Computed values

- orthorhombic CdNa2Se2 (No. 62): r²SCAN+rVV10 conventional cell volume (Z = 4) 483.4 Å³
- orthorhombic CsKRbTe3 (No. 38): r²SCAN+rVV10 volume of the conventional unit cell 1127 Å³, number of atoms in the cell 24
- tetragonal Cd2GaLiSe4 (No. 82): r²SCAN+rVV10 unit cell volume 406.2 Å³, number of formula units Z 2
- RbYSe2 (R-3m): r²SCAN+rVV10 cell volume (hexagonal axes, Z = 3) 361.9 Å³
- orthorhombic AgAsCs2 (No. 63): r²SCAN+D4 volume of the unit cell (Z = 4) 582.6 Å³
- beta-NaFeO2-type InLiS2: DFT-PBE cell volume (Z = 4) 374.7 Å³
- hexagonal C2Sc3Sn (No. 194): hybrid DFT (HSE06) volume of the conventional unit cell (Z = 2) 200.8 Å³
- Zn2AsI (I-42d): r²SCAN+D3(BJ) unit cell volume (Z = 4) 427.5 Å³, volume per atom 26.72 Å³
- triclinic CdMgO4Zn2 (No. 1): DFT-PBE (remark: doubtful: it relaxed to a cell whose proportions differ from the given one's by over 8%) unit cell volume 335.8 Å³, number of atoms in the cell 24
- orthorhombic F8LaSr2 (No. 71): DFT (r2SCAN) unit cell volume (22 atoms) 305.6 Å³
- cubic SrTiO3 (Pm-3m): rigid-ion Morse (force field) unit-cell volume (5 atoms) 60.36 Å³
- B20 GeRu: DFT-PBEsol volume of the conventional unit cell (Z = 4) 112.7 Å³
- tetragonal As2CsRh2 (No. 139): DFT (r2SCAN) cell volume V 240.4 Å³, number of formula units Z 2
- orthorhombic CrSn4Ti2 (No. 66): DFT (r2SCAN) cell volume (Z = 4) 580.4 Å³
- tetragonal OSTi (No. 115): DFT (LDA) unit cell volume (Z = 2) 98.47 Å³, volume per atom 16.41 Å³
- tetragonal BiF4Fr2H2Rb (No. 139): DFT (r2SCAN) unit-cell volume (20 atoms) 477.9 Å³